Crystal & Symmetry & Theory & Result & lab value \\
\hline
Y[B(OH)4](SO4)·2H2O & P-1 & r²SCAN+rVV10 & electron effective mass me* at 11° to [11̄1̄] 0.56 mₑ; electron effective mass me* at 17° to [11̄1] 0.60 mₑ; electron effective mass me* at 24° to [110] 0.63 mₑ & - \\
Rb₂PbP₂S₆ & R3̄m & r²SCAN+rVV10 & effective mass of electrons in the (001) plane 0.26 mₑ; conduction-band effective mass along c 0.095 mₑ & - \\
Ca4PbS5 & C2/m & r2SCAN meta-GGA & electron effective mass me* along the b direction 0.39 mₑ; me* at 18° from a 0.49 mₑ; electron effective mass at 18° from the normal to the ab plane 0.92 mₑ & - \\
HgSb₂S₄ & C2/m & r²SCAN+rVV10 & electron effective mass me* along the b direction 0.31 mₑ; me* (⊥ ab) 0.34 mₑ; electron effective mass along the a axis 0.74 mₑ & - \\
C10H8Br2Cl2CuN2 & P21/c & r²SCAN+rVV10 & electron effective mass me* along the b direction 7.4 mₑ; me* along [101̄] 13 mₑ; conduction-band effective mass 23° off the bc-plane normal 15 mₑ & - \\
Sr₃Fe₂CmO₈ & Amm2 & r²SCAN+U & electron effective mass me* along the b direction 0.14 mₑ; electron effective mass along the a axis 0.41 mₑ & - \\
Sc2AlCrO6 & R3 & r²SCAN+U & effective mass of electrons in the (001) plane 26 mₑ & - \\
AlSiSe₃ & P3̄1m & r²SCAN+rVV10 & effective mass of electrons in the (001) plane 0.16 mₑ; conduction-band effective mass along c 0.29 mₑ & - \\
RaMnSbF & P4/nmm & r²SCAN+rVV10 & effective mass of electrons in the (001) plane 1.7 mₑ; conduction-band effective mass along c 3.4 mₑ & - \\
AuGa₅Te₈ & P4̄2m & r²SCAN+rVV10 & effective mass of electrons in the (001) plane 0.20 mₑ; conduction-band effective mass along c 0.27 mₑ & - \\
ZnTiSiO₅ & Cc & r2SCAN meta-GGA & me* at 6° from a 2.2 mₑ; electron effective mass me* along the b direction 2.8 mₑ; electron effective mass at 6° from the normal to the ab plane 3.2 mₑ & - \\
C5H11Cl2O3V & P-1 & r²SCAN+rVV10 & electron effective mass me* at 3° to [011] 4.2 mₑ; electron effective mass me* at 12° to [011̄] 44 mₑ & - \\
Be₂PH & Pm & r2SCAN meta-GGA & electron effective mass me* along the b direction 0.15 mₑ; effective electron mass along a* 1.4 mₑ; conduction-band effective mass along c 2.0 mₑ & - \\
Ca2NiTiO6 & R-3 & r²SCAN+U & effective mass of electrons in the (001) plane 0.55 mₑ; conduction-band effective mass along c 0.62 mₑ & - \\
C₁₃H₁₀ClN₃O₃ & P1̄ & r²SCAN+rVV10 & effective mass of electrons (20° from the normal to the a–c plane) 4.8 mₑ; electron effective mass me* at 32° to [101] 6.3 mₑ; electron effective mass me* at 16° to [111̄] 9.8 mₑ & - \\
Rb6BrF5 & C2/m & r²SCAN+rVV10 & electron effective mass me* at 10° to [101] 0.47 mₑ; electron effective mass perpendicular to that direction 0.46 mₑ & - \\
NaInGeS₄ & Cmcm & r²SCAN+rVV10 & conduction-band effective mass along c 0.17 mₑ; electron effective mass me* along the b direction 0.45 mₑ; electron effective mass along the a axis 0.47 mₑ & - \\
AcBiO₄ & I4₁/a & r2SCAN meta-GGA & effective mass of electrons in the (001) plane 0.42 mₑ; conduction-band effective mass along c 0.41 mₑ & - \\
CsMnICl6 & C2 & r²SCAN+U+rVV10 & electron effective mass me* along the b direction 3.9 mₑ; conduction-band effective mass 2° off the bc-plane normal 10 mₑ; me* at 2° from c 50 mₑ & - \\
Cu3ScO6 & Cmmm & r2SCAN meta-GGA & conduction-band effective mass along c 1.1 mₑ; electron effective mass me* along the b direction 5.4 mₑ; electron effective mass along the a axis 9.3 mₑ & - \\
LaBi₅O₉ & Cm & r2SCAN meta-GGA & conduction-band effective mass along c 0.78 mₑ; electron effective mass me* along the b direction 0.84 mₑ & - \\
Ra₂GdAg₅S₆ & C2/m & r2SCAN meta-GGA & electron effective mass me* along the b direction 0.47 mₑ; conduction-band effective mass 2° off the bc-plane normal 0.65 mₑ; me* at 2° from c 1.1 mₑ & - \\
KAg₂RhF₆ & R3̄ & r2SCAN meta-GGA & effective mass of electrons in the (001) plane 0.60 mₑ; conduction-band effective mass along c 0.63 mₑ & - \\
CaAgF₃ & Pnma & r2SCAN meta-GGA & electron effective mass along the a axis 0.54 mₑ; conduction-band effective mass along c 0.55 mₑ; electron effective mass me* along the b direction 0.57 mₑ & - \\
CsVAt₃ & P6₃/mmc & r²SCAN+rVV10 & effective mass of electrons in the (001) plane 2.4 mₑ; conduction-band effective mass along c 3.5 mₑ & - \\
Ga2SiTe & I-42d & r²SCAN+rVV10 & effective mass of electrons in the (001) plane 0.29 mₑ; conduction-band effective mass along c 0.84 mₑ & - \\
wurtzite aluminum arsenide & - & r2SCAN meta-GGA & effective mass of electrons in the (001) plane 0.33 mₑ; conduction-band effective mass along c 0.29 mₑ & AlAs (F-43m): electron mass = 0.71 m_e (density-of-states, X minimum); AlAs (zincblende, F-43m): electron mass = 0.35 m_e (300 K) \\
Mg₂HfSnN₄ & P2/m & r2SCAN meta-GGA & electron effective mass along the a axis 0.22 mₑ; electron effective mass me* along the b direction 0.52 mₑ; me* (⊥ ab) 2.0 mₑ & - \\
Rb₂Gd₄Cu₄S₉ & C2/m & r2SCAN meta-GGA & electron effective mass me* along the b direction 0.38 mₑ; electron effective mass along the a axis 1.2 mₑ & - \\
MoOF & C2/m & r²SCAN+U+rVV10 & electron effective mass me* along the b direction 1.3 mₑ; conduction-band effective mass 17° off the bc-plane normal 7.2 mₑ; me* at 17° from c 18 mₑ & - \\
AgMnBr5 & P1 & r²SCAN+U+rVV10 & conduction-band effective mass 14° off the bc-plane normal 9.9 mₑ; electron effective mass at 2° from the b axis 15 mₑ & - \\
KNa₃MoO₅ & C2/m & r2SCAN meta-GGA & electron effective mass along the a axis 2.3 mₑ; electron effective mass me* along the b direction 13 mₑ & - \\